When CdCoOS in P4/nmm is calculated with DFT (PBEsol), the formation energy per atom is -0.5 eV/atom.

We ran SCAN on Sc5Bi4Se in Immm (remark: doubtful: it includes the strain energy of another functional's geometry) and found that its formation energy per atom is -1.0 eV/atom.

When CuHg2GaTe4 in I-42m is calculated with r2SCAN+rVV10, the formation energy per atom is -0.2 eV/atom.

We ran DFT (PBEsol) on NbRu3 in I4/mmm and found that its formation energy per atom is -0.1 eV/atom.

When Ti3NbAl2Ru6 in C2/m is calculated with AM05 (remark: doubtful: it includes the strain energy of another functional's geometry), the formation energy per atom is -0.7 eV/atom.

When C16H16BClFeO3 in P-1 is calculated with r2SCAN+rVV10, the formation energy per atom is -0.2 eV/atom.

We ran RPA@r2SCAN on V2PSe2 in R-3m (remark: doubtful: it includes the strain energy of another functional's geometry) and found that its formation energy per atom is -0.7 eV/atom.

When Tl2LiAlH6 in Fm-3m is calculated with HSE06 hybrid DFT, the formation energy per atom is 0.0 eV/atom.

When sodalite-type tetracalcium trialuminate is calculated with r2SCAN meta-GGA, the formation energy per atom is -3.3 eV/atom.

We ran HSE06 hybrid DFT on HgGa2GeAs4 in I-42m and found that its formation energy per atom is -0.2 eV/atom.

We ran r2SCAN+rVV10 on PaOs3B in P6_3/mmc and found that its formation energy per atom is -0.3 eV/atom.

We ran r2SCAN meta-GGA on L12 Pt3Pb in Pm-3m and found that its formation energy per atom is -0.1 eV/atom.

When silver metaborate (AgBO2) in I-42d is calculated with MACE-MPA-0 (machine-learned potential), the formation energy per atom is -1.5 eV/atom.

We ran HSE06 hybrid DFT on Zr6WSb2 in P-62m and found that its formation energy per atom is -0.5 eV/atom.

We ran r2SCAN+rVV10 on NiHfS3 in R3c and found that its formation energy per atom is -1.2 eV/atom.

We ran r2SCAN meta-GGA on Pt9In2Sb in P4/mmm and found that its formation energy per atom is -0.4 eV/atom.